Task: estimate the r²SCAN result for Lu2Y3Ge5 (Cmcm).
Answer: ρ 7.39 g/cm3, energy above the convex hull of competing phases 4 meV atom⁻¹, cohesive energy per atom 4.97 eV per atom and N(EF) 0.42 per eV per atom